First-principles data

| compound | space group | system | method | remark | result |
|---|---|---|---|---|---|
| Cu9Co8Se16 | I-42m | - | DFT-r2SCAN | - | calculated density 5.75 g/cm³; energy above the lowest-energy combination of other phases 75 meV/atom; cohesive energy (E_coh) 3.66 eV per atom; N(E_F) 0.28 per eV per atom |
| kilchoanite (tricalcium disilicate) | - | electron transport | r2SCAN with spin–orbit coupling | - | peak τ-scaled power factor σS²/τ at 300 K 2.9 ×10¹⁰ W/(m K² s); peak τ-scaled power factor σS²/τ at 600 K 7.9 ×10¹⁰ W/(m K² s); peak τ-scaled power factor σS²/τ at 900 K 13 ×10¹⁰ W/(m K² s) |
| C10H14Cl4CoN4 | C2/c, no. 15 | - | r2SCAN+rVV10 | - | 3d-projected electron count per Co site in the occupied bands 7.3; cobalt 3d band centre (filled states only, valence band top at zero) -2.08 eV; 2p-projected electron count per C site in the occupied bands 2.5; carbon 2p band centre (filled states only, valence band top at zero) -5.57 eV; 2p-projected electron count per N site in the occupied bands 3.4; nitrogen 2p band centre (filled states only, valence band top at zero) -6.40 eV |
| MgMn3Te4 | P-43m, no. 215 | - | DFT-PBEsol | not the ground state | arithmetic mean of the Voigt and Reuss shear moduli 10.54 GPa; Hill-averaged Young's modulus 29.20 GPa; c11 51.01 GPa; c12 37.91 GPa; c44 14.51 GPa; maximum local spin moment 4.293 μ_B |
| 3R-gallium monoselenide | - | Se 3d core level, reference: 2H-NbSe2, in space group 194 | DFT-r2SCAN | - | BE relative to the VBM 54.25 eV; BE shift 1.15 eV; core-level shift in the initial-state approximation 0.52 eV; screening contribution to ΔE_B 0.63 eV |
| KBa2O6Br | Fm-3m | - | DFT (LDA) | - | arithmetic mean of the Voigt and Reuss shear moduli 49.64 GPa; Hill-averaged Young's modulus 127.3 GPa; c11 209.1 GPa; c12 41.68 GPa; c44 34.50 GPa |
| Cs2PbW3O12 | P4332 | - | DFT-r2SCAN | - | V/N 16 Å³/atom |
| ScRh2Sn | I4/mmm, no. 139 | - | DFT-r2SCAN | - | ε′(633 nm) 6.8; Im(ε) at 633 nm 17 |
| NaI3O8 | P-4 | - | DFT-r2SCAN | - | piezoelectric stress coefficient e_33 maximized over crystal orientation 0.68 C/m2; effective d_33 along the optimum direction 35.6 pC/N; highest shear-mode piezoelectric charge coefficient 74.4 pC/N; hydrostatic piezoelectric strain coefficient (magnitude) 0.0 pC/N; highest longitudinal piezoelectric coefficient g 226 mV m/N; maximum thickness-mode electromechanical coupling coefficient k_t² 10.7 % |
| LiCaSb | Pnma | - | DFT-r2SCAN | - | percentage lattice strain Δa/a at 1% volume dilatation 0.32; percent change in lattice parameter b per 1% change in volume 0.14; percent expansion of the c axis for 1% volume expansion 0.53 |
| BaSrCdPBi | Cmc21, no. 36 | - | PET-OMat-S (machine-learned potential) | - | heat of formation -0.8 eV per atom |
| Rb2MoO4 | C2/m | (201) surface | r2SCAN+rVV10 | - | γ_surf 0.4 J/m2 |